Simulation summary

IrIn2 [Fm-3m] by LAK => conventional cell volume 269.4 Å³, number of formula units Z 4
PbS [Pnma] by HSE06+D3 => volume of the unit cell 199.5 Å³, number of formula units Z 4